Q: What does DFT (r2SCAN) give for monoclinic CaVOS2 (space group C2/m)?
A: The Bader volume averaged over Ca sites is 12.1 Å³, the Bader volume averaged over V sites is 8.7 Å³, the Bader volume averaged over O sites is 13.1 Å³ and the Bader volume averaged over S sites is 23.5 Å³.

Q: What does r²SCAN+rVV10 give for triclinic C13H9Cl2N5OS2 (space group P-1)?
A: The Bader volume averaged over C sites is 9.1 Å³, the Bader volume averaged over H sites is 6.0 Å³, the Bader volume averaged over O sites is 17.5 Å³, the Bader volume averaged over N sites is 14.1 Å³, the Bader volume averaged over S sites is 24.9 Å³ and the Bader volume averaged over Cl sites is 30.0 Å³.